Simulation summary

| compound | symmetry | theory | result |
|---|---|---|---|
| YZnPO | R-3m, #166 | DFT-HSE06 | theoretical minimum direct band gap 2.12 eV; theoretical fundamental gap including spin–orbit effects 2.04 eV |
| Ag₃SbSe₄ | I-42m, #121 | DFT-HSE06 | theoretical minimum direct band gap 0.51 eV; theoretical fundamental gap including spin–orbit effects 0.42 eV |
| NbVO5 | Pnma | DFT-HSE06 | theoretical minimum direct band gap 3.31 eV |
| C₅H₅NIBr | P-1, #2 | r2SCAN+rVV10 | theoretical minimum direct band gap 2.22 eV; theoretical fundamental gap including spin–orbit effects 1.94 eV |
| MgNiFeO(PO₄)₂ | Pnma, #62 | DFT-HSE06 | theoretical minimum direct band gap 1.27 eV |
| RbLiCdS₂ | C2/m, #12 | r2SCAN+rVV10 | theoretical minimum direct band gap 2.35 eV |
| Rb₂CrH₅ | P4/mmm, #123 | DFT-HSE06 | theoretical minimum direct band gap 4.18 eV |
| NaPu2F8 | P-1 | DFT-HSE06 | theoretical minimum direct band gap 0.30 eV |
| K₃Rh(C₂O₄)₂Cl₂·4H₂O | C2/m, #12 | DFT-HSE06 | theoretical minimum direct band gap 3.92 eV; theoretical fundamental gap including spin–orbit effects 3.88 eV |
| Mn₂TiO₆ | Pc, #7 | DFT-r2SCAN | theoretical minimum direct band gap 1.20 eV |
| Fr₃PaF₈ | I4/mmm, #139 | DFT-HSE06 | theoretical minimum direct band gap 6.73 eV; theoretical fundamental gap including spin–orbit effects 6.35 eV; theoretical minimum direct band gap with spin-orbit coupling 6.37 eV |
| C3H3O2Br | Cmc21 | DFT-HSE06 | theoretical minimum direct band gap 4.07 eV; theoretical fundamental gap including spin–orbit effects 4.01 eV |